Simulation summary

Ag2CrF5 (Immm, orthorhombic)
functional: HSE06
maximum absolute site-projected moment within Cr spheres: 2.42 Bohr magnetons

HgFe2Cl8 (C2/m)
functional: HSE06
maximum absolute site-projected moment within Fe spheres: 3.90 Bohr magnetons
maximum absolute site-projected moment within Cl spheres: 0.19 Bohr magnetons